Task: estimate the r2SCAN+rVV10 shifted to the HSE06 gap result for monoclinic C10H18F6N4Si (P2_1/c, #14).
Answer: refractive index at long wavelengths 1.59, electronic permittivity 2.52, refractive index at 589 nm 1.61, birefringence at long wavelengths 0.196, birefringence at 589 nm 0.211 and Abbe number 45

Q: What does r2SCAN+rVV10 shifted to the HSE06 gap give for Cs2AgMnS4 (Fddd)?
A: The refractive index at long wavelengths is 2.57, the electronic permittivity is 6.59, the refractive index at 589 nm is 2.74, the birefringence at long wavelengths is 0.325, the birefringence at 589 nm is 0.928 and the onset of direct absorption at 1 per μm is 1.08 eV.

Task: estimate the r2SCAN shifted to the HSE06 gap result for PbPt(PO4)2 (C2/m).
Answer: refractive index at long wavelengths 1.98, electronic permittivity 3.92, refractive index at 589 nm 2.04, birefringence at long wavelengths 0.110, birefringence at 589 nm 0.130 and Abbe number 23

Q: What does r2SCAN shifted to the HSE06 gap give for cubic Ca2RuH6 (Fm-3m, #225)?
A: The refractive index at long wavelengths is 2.07, the electronic permittivity is 4.29, the refractive index at 589 nm is 2.13, the Abbe number is 27, the onset of direct absorption at 1 per μm is 4.52 eV and the calculated onset above band gap is 0.62 eV.